TaNbFe [Ima2] by r²SCAN -> volume scaling exponent of the magnetic moment 2.34, bulk modulus 192 GPa
Sc2In [P63/mmc] by r²SCAN -> volume scaling exponent of the magnetic moment 0.23, bulk modulus 70.5 GPa
Sc2ZrRu3Si3 [Amm2] by r²SCAN -> volume scaling exponent of the magnetic moment 4.99, bulk modulus 176 GPa
LaScP [I4/mmm] by r²SCAN -> volume scaling exponent of the magnetic moment 1.41, bulk modulus 70.4 GPa
Mn3Pd12Pt [P4/mmm] by r²SCAN -> volume scaling exponent of the magnetic moment 0.33, bulk modulus 172 GPa
CaCo4As12 [Im-3] by r²SCAN -> volume scaling exponent of the magnetic moment 1.40, bulk modulus 116 GPa
Rb2LiMnCl6 [P-3m1] by r2SCAN+U+rVV10 -> volume scaling exponent of the magnetic moment 0.11, bulk modulus 21.3 GPa
Ba2Fe2O5 [Imma] by r2SCAN+U -> volume scaling exponent of the magnetic moment 0.09, bulk modulus 113 GPa
Nb4MoS8 [P63/mmc] by r²SCAN -> volume scaling exponent of the magnetic moment 1.62, bulk modulus 91.6 GPa
La5Zn2Al [I4/mcm] by r²SCAN -> volume scaling exponent of the magnetic moment 11.9, bulk modulus 32.9 GPa
Ba2Fe2N3 [Cmce] by r²SCAN -> volume scaling exponent of the magnetic moment 0.59, bulk modulus 74.9 GPa
Cs2KNiF6 [I4/mmm] by r2SCAN+U -> volume scaling exponent of the magnetic moment 0.13, bulk modulus 41.1 GPa
FeNi3Ga2 [P-3m1] by r²SCAN -> volume scaling exponent of the magnetic moment 0.65, bulk modulus 182 GPa
Nb3VSe8 [R-3m] by r2SCAN+rVV10 -> volume scaling exponent of the magnetic moment 0.44, bulk modulus 33.9 GPa
Ti5CrIr4 [P4/mmm] by r²SCAN -> volume scaling exponent of the magnetic moment 7.86, bulk modulus 209 GPa
YCo4Ga8 [I4/mmm] by r²SCAN -> volume scaling exponent of the magnetic moment 2.91, bulk modulus 121 GPa
ScHfFe2 [Fm-3m] by r²SCAN -> volume scaling exponent of the magnetic moment 1.91, bulk modulus 103 GPa
La12Co6Sn [Im-3] by r²SCAN -> volume scaling exponent of the magnetic moment 3.52, bulk modulus 38.6 GPa
Sc2Mg2Ti [I4/mmm] by r²SCAN -> volume scaling exponent of the magnetic moment 1.27, bulk modulus 53.5 GPa
MgTi2MnIr2Al2 [P-4m2] by r²SCAN -> volume scaling exponent of the magnetic moment 0.70, bulk modulus 163 GPa
HfCoIrIn [F-43m] by r²SCAN -> volume scaling exponent of the magnetic moment 0.95, bulk modulus 182 GPa
CoAuSnSe3 [Cmcm] by r²SCAN -> volume scaling exponent of the magnetic moment 0.22, bulk modulus 55.9 GPa
Eu5Sn3H [I4/mcm] by r²SCAN -> volume scaling exponent of the magnetic moment 0.02, bulk modulus 36.2 GPa
MgFeB4 [Pbam] by r²SCAN -> volume scaling exponent of the magnetic moment 2.02, bulk modulus 204 GPa
Yb2O2S [P-3m1] by r²SCAN -> volume scaling exponent of the magnetic moment -0.15, bulk modulus 127 GPa
LaMnS3 [Pnma] by r²SCAN -> volume scaling exponent of the magnetic moment 0.29, bulk modulus 79.5 GPa
TiTa5 [Cmmm] by r²SCAN -> volume scaling exponent of the magnetic moment 9.65, bulk modulus 179 GPa
Sc5Zr4Ag [P4/mmm] by r²SCAN -> volume scaling exponent of the magnetic moment 4.54, bulk modulus 72.8 GPa
Ti2V4Al3 [C2/m] by r²SCAN -> volume scaling exponent of the magnetic moment 1.89, bulk modulus 120 GPa
Cr2MnGeN [Pmm2] by r²SCAN -> volume scaling exponent of the magnetic moment 1.00, bulk modulus 110 GPa
La6InBi [P4/mmm] by r²SCAN -> volume scaling exponent of the magnetic moment 11.2, bulk modulus 39.7 GPa
vanadomalayaite (CaVSiO5) by r2SCAN+U -> volume scaling exponent of the magnetic moment 0.29, bulk modulus 138 GPa